TaRh in P4/mmm was studied in MACE-MPA-0 (machine-learned potential), where its lowest optical-branch frequency at the BZ center (negative for an imaginary mode) equals 84.27 cm^-1. K$_3$RbBeP$_2$ in R3m was studied in DFT (r2SCAN), where its lowest optical-branch frequency at the BZ center (negative for an imaginary mode) equals 53.42 cm^-1, its direction-averaged optical dielectric constant equals 4.007 and its long-wavelength refractive index n$_∞$ averaged over polarisation directions equals 2.002. LiTaO$_2$ in P6$_3$/mmc was studied in PET-OMAD-S (machine-learned potential), where its lowest optical-branch frequency at the BZ center (negative for an imaginary mode) equals 51.07 cm^-1. TiAu$_4$ in I4/m (uniaxially strained by +0.75% along [100]) was studied in MACE-MPA-0 (machine-learned potential), where its lowest optical-branch frequency at the BZ center (negative for an imaginary mode) equals 57.42 cm^-1. Within vdW-DF-cx, ScIn$_2$AlN$_4$ in R$\bar{3}$m is found to have a lowest optical-branch frequency at the BZ center (negative for an imaginary mode) of 96.46 cm^-1. CaMnSe$_2$O$_8$ in C2/m (using the CaMnS$_2$O$_8$ cell parameters) was studied in hybrid DFT (HSE06), where its lowest optical-branch frequency at the BZ center (negative for an imaginary mode) equals -72.80 cm^-1. CaRh3SiGe in P-6m2 was studied in hybrid DFT (HSE06), where its lowest optical-branch frequency at the BZ center (negative for an imaginary mode) equals 83.76 cm^-1. BaCaMgTe3 in Cmcm (+3% biaxial strain in the (100) plane, other dimensions held) was studied in DFT (r2SCAN), where its lowest optical-branch frequency at the BZ center (negative for an imaginary mode) equals 26.96 cm^-1, its direction-averaged optical dielectric constant equals 5.464 and its long-wavelength refractive index n$_∞$ averaged over polarisation directions equals 2.338. TiZrGe2Si2 in F222 was studied in PET-MAD-S 1.6 (machine-learned potential), where its lowest optical-branch frequency at the BZ center (negative for an imaginary mode) equals 97.77 cm^-1. Within HSE06+D3(BJ), silver tetrachloroaurate in C2/c is found to have a lowest optical-branch frequency at the BZ center (negative for an imaginary mode) of 27.20 cm^-1. Mg$_3$Cd$_3$S$_5$Se in P3m1 was studied in PET-OMAD-S (machine-learned potential), where its lowest optical-branch frequency at the BZ center (negative for an imaginary mode) equals 27.80 cm^-1, its average lattice thermal conductivity at 300 K equals 7.349 W/(m·K), its lattice thermal conductivity perpendicular to the c axis at 300 K equals 8.960 W/(m·K), its lattice thermal conductivity in the c direction at 300 K equals 4.127 W/(m·K) and its isotropic average of the lattice thermal conductivity tensor at 300 K in the absence of isotopic disorder equals 7.621 W/(m·K). TaCoIr in P6$_3$/mmc was studied in MACE-MPA-0 (machine-learned potential), where its lowest optical-branch frequency at the BZ center (negative for an imaginary mode) equals 100.3 cm^-1. Al2NP in P3m1 was studied in DFT (r2SCAN), where its lowest optical-branch frequency at the BZ center (negative for an imaginary mode) equals 88.50 cm^-1. HfZr2Rh6Ga3 in Immm (at 2.5 GPa) was studied in SevenNet-0 (machine-learned potential), where its lowest optical-branch frequency at the BZ center (negative for an imaginary mode) equals 62.33 cm^-1. Within DFT (r2SCAN), YPtSn in P6$_3$mc is found to have a lowest optical-branch frequency at the BZ center (negative for an imaginary mode) of 58.33 cm^-1. La$_2$LuScO$_6$ in P$\bar{6}$m2 was studied in DFT (r2SCAN), where its lowest optical-branch frequency at the BZ center (negative for an imaginary mode) equals 83.74 cm^-1, its direction-averaged optical dielectric constant equals 3.573, its long-wavelength refractive index n$_∞$ averaged over polarisation directions equals 1.890 and its birefringence n$_∥$ − n$_⊥$ relative to the optic axis equals 0.248. laitakarite (Bi$_4$Se$_2$S) was studied in BEEF-vdW, where its lowest optical-branch frequency at the BZ center (negative for an imaginary mode) equals 17.82 cm^-1. InGaPSb in P3m1 (strained +4.5% in shear between [0001] and [1$\bar{1}$00]) was studied in DFT (r2SCAN), where its lowest optical-branch frequency at the BZ center (negative for an imaginary mode) equals 47.01 cm^-1. Within DFT (PBEsol), rubidium silanide in P2$_1$/m is found to have a lowest optical-branch frequency at the BZ center (negative for an imaginary mode) of 48.96 cm^-1, a direction-averaged optical dielectric constant of 3.985 and a long-wavelength refractive index n$_∞$ averaged over polarisation directions of 1.996. GeSi$_5$C$_2$ in Amm2 (at 4.5 GPa) was studied in DFT (r2SCAN), where its lowest optical-branch frequency at the BZ center (negative for an imaginary mode) equals 83.37 cm^-1. HfTi$_2$V$_6$Mn$_3$ in Immm (under biaxial strain of -2.4% in the (001) plane) was studied in DFT (PBEsol), where its lowest optical-branch frequency at the BZ center (negative for an imaginary mode) equals 136.4 cm^-1. Mg$_2$Hg$_2$SSe$_3$ in P3m1 (under biaxial strain of -2% in the (10$\bar{1}$0) plane) was studied in DFT (PBEsol), where its lowest optical-branch frequency at the BZ center (negative for an imaginary mode) equals 17.30 cm^-1. YSc$_2$GaN$_4$ in Pmm2 was studied in PET-OMAD-S (machine-learned potential), where its lowest optical-branch frequency at the BZ center (negative for an imaginary mode) equals 116.8 cm^-1. TaVIr6Al4 in I4/mmm was studied in hybrid DFT (HSE06), where its lowest optical-branch frequency at the BZ center (negative for an imaginary mode) equals 86.13 cm^-1.